compound, symmetry, method, result
Ca5 Cd5 Li1 Sn1, Imm2, DFT-HSE06, volume of the conventional unit cell (Z = 2) 649.9 Å³
Ag2 Al1 Pd1, P21, DFT-r2SCAN, volume of the conventional unit cell (80 atoms) 1272 Å³
Ge1 Mn1 Ru2, Fm-3m, revTPSS, volume of the conventional unit cell (16 atoms) 209.0 Å³
Ag1 Se1, I4/m, DFT (LDA), volume of the conventional unit cell (Z = 8) 357.5 Å³